| Formula | Space group | Case | Method | Remark | Result |
|---|---|---|---|---|---|
| Na₄PbO₄ (sodium lead oxide) | No. 2 | interstitial sodium, optimal growth conditions for forming the defect | r2SCAN with HSE06 band edges | further charges may be stable | formation energy with Fermi level in mid gap -0.21 eV |
| Zr6ON2 | Pnnm | (001) surface | r2SCAN meta-GGA | - | work function 3.0 eV |
| FeP5O15 | P21/m | - | r2SCAN+U+rVV10 | - | magnetisation 0.28 T |
| CsCl-type RhIn | - | -1.5% equibiaxial strain in (001) | PET-OMAD-S (machine-learned potential) | doubtful: a reported test of magnetic order or of stability may not show what is said of it | energy relative to the unstrained cell -1.084 meV/atom |
| Ca₂SnP₂ (calcium tin phosphide) | No. 36 | - | r2SCAN meta-GGA | - | volume 24 Å³ per atom |
| rhombohedral KNbO3 | R3m | +1% biaxial strain in the (11-20) plane | MGGAC | - | calculated band gap 2.9 eV |
| Fe3Ge | Pmmn | - | r2SCAN meta-GGA | - | states at the Fermi level 0.47 per eV per atom |
| P6/mmm YSi2(10-10) on C2 Ni5Ge3(100) | - | - | r2SCAN+rVV10 | - | work of separation 3.36 J/m²; shortest distance across 2.20 Å; contact potential -0.15 eV |
| NiInZrS3 | P21/m | - | r2SCAN meta-GGA | - | plasma frequency 1.47 eV; rms Fermi velocity 2.42 ×10⁵ m/s; resistivity times mean free path 56.6 ×10⁻¹⁶ Ω m²; lowest plasma frequency 0.60 eV; highest plasma frequency 2.32 eV; resistivity times mean free path along best axis 23.4 ×10⁻¹⁶ Ω m² |
| Na₄Ce₃MnS₈ (sodium cerium manganese sulfide) | No. 166 | - | r2SCAN meta-GGA | - | site moments (Ce) 0.72 μB; site moments (Mn) 4.48 μB |
| Bi₂GeO₅ | No. 8 | - | r2SCAN meta-GGA | - | strongest Raman line 213 cm-1; strongest Raman line percent of area 20; strongest Raman line efficiency 210 ×10⁻⁹ per cm per sr; total Raman efficiency 1000 ×10⁻⁹ per cm per sr; mean electronic permittivity 4.52 |
| sulvanite-type Cu₃TaSe₄ | - | temperature: 300 | HSE06 hybrid DFT | - | lattice thermal conductivity in its best direction at 300 K by the Boltzmann equation in HSE06 5.28 W/(m K); mean lattice thermal conductivity with one isotope of each element at 300 K by the Boltzmann equation in HSE06 5.33 W/(m K); share of the heat-carrying phonons' scattering that is by four-phonon collisions at 300 K by the Boltzmann equation in HSE06 12.4 %; free path beyond which half of the heat is carried at 300 K by the Boltzmann equation in HSE06 124.2 nm; lattice thermal conductivity along a at 300 K by the Boltzmann equation in HSE06 5.28 W/(m K); lattice thermal conductivity along b at 300 K by the Boltzmann equation in HSE06 5.28 W/(m K) |